DFT results

amorphous Sb38Ge25Te37; r2SCAN+rVV10 (remark: a learned potential made the glass; this method failed its lab check; its conductivities tend to be low); Allen-Feldman thermal conductivity (100 K): 0.148 W/(m K); Allen-Feldman thermal conductivity (150 K): 0.154 W/(m K); Allen-Feldman thermal conductivity (200 K): 0.156 W/(m K); Allen-Feldman thermal conductivity (250 K): 0.157 W/(m K); Allen-Feldman thermal conductivity (400 K): 0.158 W/(m K); Allen-Feldman thermal conductivity (500 K): 0.159 W/(m K)
a-Ge<sub>15</sub>S<sub>50</sub>Te<sub>35</sub>; r2SCAN+rVV10 (remark: a learned potential made the glass; this method failed its lab check; its conductivities tend to be low); Allen-Feldman thermal conductivity (600 K): 0.144 W/(m K)